Computed values

1. LaRu2P2 (I4/mmm): DFT (r2SCAN) (ρλ)_max (worst transport axis) 18.2 ×10⁻¹⁶ Ω m²
2. Ni12Pt3Cu (P4/mmm): DFT (r2SCAN) (ρλ)_max (worst transport axis) 11.6 ×10⁻¹⁶ Ω m², spin polarization P of the electric current 47 %